Calculations on Sr2Ca2Sb2Te (I4/mmm) with LDA yield a volume of the conventional unit cell (Z = 2) of 505.6 Å³. Calculations on Nb2ZnC (P6_3/mmc) with r2SCAN yield a conventional cell volume of 116.2 Å³, a number of atoms in the cell of 8 and a volume per atom of 14.52 Å³. With PBEsol, we obtain for wurtzite BN a unit cell volume of 23.53 Å³, a number of formula units Z of 2 and a volume per atom of 5.881 Å³. With MACE-MPA-0 (machine-learned potential), we obtain for GeSb (P4/mmm) a cell volume (2 atoms) of 50.74 Å³. Calculations on Ba3Sc2S6 (I4/mmm) with r²SCAN+rVV10 yield a cell volume of 602.4 Å³ and a number of atoms in the cell of 22. With PBE+D3(BJ), we obtain for ScSb3SeTe5 (Cm) a volume of the conventional unit cell (20 atoms) of 583.4 Å³ and a volume per atom of 29.17 Å³. With HSE06, we obtain for ZnSnN2 (Pmc21) a unit cell volume of 107.4 Å³, a number of atoms in the cell of 8 and a volume per atom of 13.43 Å³. With HSEsol, we obtain for BaV2O6 (C222) a unit cell volume of 827.3 Å³, a number of atoms in the cell of 54 and a volume per atom of 15.32 Å³. Calculations on Zr6CoIn2 (P-62m) with HSE06 yield a conventional cell volume of 193.0 Å³ and a number of formula units Z of 1. With PBEsol, we obtain for Ti2HgI2Br2 (C2/m) a volume of the unit cell of 404.4 Å³ and a number of formula units Z of 2. With PBEsol, we obtain for HfZrGe2O8 (Cm) a conventional cell volume of 308.8 Å³ and a number of formula units Z of 2. With r2SCAN, we obtain for LiZr2Pb (Fm-3m) a unit cell volume of 342.1 Å³, a number of formula units Z of 4 and a volume per atom of 21.38 Å³.